Calculated properties

trigonal La6 Mn1 S14 Sn2 in P3
functional: r²SCAN
magnetisation: 0.10 T